Simulation summary

r²SCAN run on AlAsO4 in I-4 finished: main component V_zz of the EFG tensor at Al = 0.26 ×10²¹ V/m², EFG asymmetry parameter η at the Al site = 0.00, Al quadrupolar coupling magnitude = 0.935 MHz, highest-frequency Al NQR line = 0.280 MHz, main component V_zz of the EFG tensor at As = -0.28 ×10²¹ V/m², EFG asymmetry parameter η at the As site = 0.00
v2-sregTM run on RhTa2 in I4/mcm finished: average DOS within approximately ±0.2 eV of the Fermi level = 0.734 states/eV per atom
optB88-vdW run on ZrCoNi in Cmcm finished: average DOS within approximately ±0.2 eV of the Fermi level = 0.877 states/eV per atom
r2SCAN+rVV10 run on Rb2TaBr4F2 in C2/m finished: electron band mass = 16.00 m0
the Boltzmann equation for a metal (r2SCAN, scaled by Ziman's formula, with PBEsol's spin-orbit correction) run on IrLi2 in P6/mmm, spin-orbit: if heavy finished: r2SCAN Ziman electron-phonon resistivity at 77 K, SOC-corrected where applicable = 0.72 micro-ohm cm
r2SCAN+rVV10 run on HfGaCl5 in C2/c finished: Hf quadrupolar coupling magnitude = 2438 MHz, highest-frequency Hf NQR line = 511 MHz
HSE run on KAl(SeO4)2 in P-3 finished: calculated minimum direct band gap = 6.01 eV, calculated energy gap including spin-orbit interaction = 5.85 eV
r2SCAN+U run on Mo2FeFrO8 in P-3 finished: m_n* parallel to the (001) plane = 2.8 m0, m_e* along c = 41 m0
PET-OMat-S+D3(BJ) (machine-learned potential) run on Ba2NCl in R-3m finished: cell volume per atom = 27.7 Å³ per atom
r²SCAN run on Ga5Mg in Cmmm finished: plasma energy ħω_p = 9.23 eV, root-mean-square Fermi velocity = 12.9 ×10⁵ m/s, ρλ = 7.86 ×10⁻¹⁶ Ω m², minimum plasma frequency = 8.44 eV, maximum plasma frequency = 9.81 eV, ρ_0λ along the best axis = 7.33 ×10⁻¹⁶ Ω m²
r²SCAN run on Be2AuPt3 in P4/mmm finished: d_NN(Pt–Be) = 2.38 Å, nearest-neighbour Au–Au distance = 2.81 Å
HSE run on Mg3P2 (magnesium phosphide) in P4_2/nmc finished: calculated bandgap energy = 2.11 eV [experimental value: Mg3P2 (Ia-3): band gap 1.6 eV (approximate value)]
r²SCAN run on Zn4Ag3PdSr2 in P-4m2 finished: ρλ along the worst axis = 24.2 ×10⁻¹⁶ Ω m²
r2SCAN with HSE06 band edges run on RbH2I3O9 in P1, point defect Cl_O, Wyckoff site 1a, x = 0.0, y = 0.58, z = 0.06 finished: (0/+) charge transition level above the VBM = 2.55 eV, donor ionization energy (0/+) = 2.30 eV, acceptor ionization energy (-/0) = 2.72 eV, (-/0) charge transition level below the CBM = 2.13 eV
SevenNet-0 (machine-learned potential) run on GaZnHf4N2 in P-6m2 finished: cell volume per atom = 15.7 Å³ per atom
rSCAN run on LiRbGeF6 in P312 (remark: doubtful: it includes the strain energy of another functional's geometry) finished: formation energy per atom = -2.97 eV/atom
r²SCAN run on La2Zn3Ge in Pmm2 finished: formation energy per atom = -0.57 eV/atom
r²SCAN run on NH4Ga4F12 in I-43m finished: lowest plasma energy ħω_p over all polarisations = 3.00 eV, median-to-maximum ratio of the plasma frequencies along the three principal axes = 1, solar absorptivity of a planar surface = 42 %, luminous transmittance in daylight (10 nm film) = 99 %, plasmonic figure of merit −ε′/ε″ at 633 nm = 1.76, R(633 nm) = 66 %
WC run on AuRh3 in Cmmm (remark: doubtful: it includes the strain energy of another functional's geometry) finished: formation energy per atom = 0.19 eV/atom
r²SCAN run on Al5PdCo2Hf2 in P4/mbm finished: d_NN(Co–Al) = 2.42 Å, d_NN(Hf–Co) = 2.59 Å, d_NN(Pd–Al) = 2.75 Å
r2SCAN+D4 run on O (oxygen) in P4_2/mnm, at 8 GPa finished: magnetization M = 1.00 μB per atom
r2SCAN+rVV10 with HSE06 band edges run on orthorhombic MoGe2(100)/tetragonal BPO4(100) (remark: this method failed a lab check: a barrier's change between two metals on one substrate) finished: electron injection barrier = 2.69 eV, hole injection barrier = 6.95 eV
r²SCAN run on AlMg2Li5P4 in I-42m finished: low-frequency dielectric constant = 10.8
HSE06 with spin–orbit coupling run on Ca3Pb in Pm-3m, electrons finished: Seebeck coefficient (1e+18 cm⁻³ doping, 300 K) = -19 μV K⁻¹, Seebeck coefficient (1e+19 cm⁻³ doping, 300 K) = -19 μV K⁻¹, Seebeck coefficient (1e+20 cm⁻³ doping, 300 K) = -28 μV K⁻¹, Seebeck coefficient (1e+21 cm⁻³ doping, 300 K) = -21 μV K⁻¹
r2SCAN+rVV10 run on TlLiK2Sb2 in Ibam finished: ε_2 at 0.5 eV excluding the intraband (Drude) term = 0.26, ε_2 at 0.75 eV excluding the intraband (Drude) term = 0.51, ε_2 at 1 eV excluding the intraband (Drude) term = 2.8, ε_2 at 1.25 eV excluding the intraband (Drude) term = 9.1, ε_2 at 1.5 eV excluding the intraband (Drude) term = 14, ε_2 at 2 eV excluding the intraband (Drude) term = 10
r²SCAN run on MnFe3Co2Pd4 in Pmm2 finished: average DOS within approximately ±0.2 eV of the Fermi level = 0.697 states/eV per atom, spin polarization P close to the Fermi level = -62.28 %, largest single-site spin moment (m_max) = 3.683 μB
r2SCAN+rVV10 with dielectric-dependent hybrid r2SCAN band edges run on tetragonal CuGaSe2(110) with a cubic GaAs(110) overlayer finished: band offset VBM(film) − VBM(substrate) = 0.19 eV
HSE run on RbCs3OCl2 in Immm finished: crystal density = 3.413 g cm⁻³, average distance from each atom to its closest neighbor = 3.024 Å, length of lattice vector a = 5.509 Å, cell length b = 5.734 Å, unit cell dimension c = 17.59 Å, average nearest-neighbor distance at the 9-coordinate Cl site = 3.820 Å
r²SCAN run on TaTi2ScC4 in I4/mmm finished: reflectivity at 450 nm = 43 %, reflectivity at 550 nm = 46 %, reflectivity at 633 nm = 45 %, reflectivity at 650 nm = 46 %
r²SCAN run on Ba3Sr5Si16 in Pm finished: formation energy per atom = -0.39 eV/atom
r²SCAN run on Ti4Sc7N12 in P-1 finished: bulk modulus B_0 = 209 GPa
HSE run on AuCuF4 in P-1 finished: calculated minimum direct band gap = 2.87 eV, calculated energy gap including spin-orbit interaction = 2.57 eV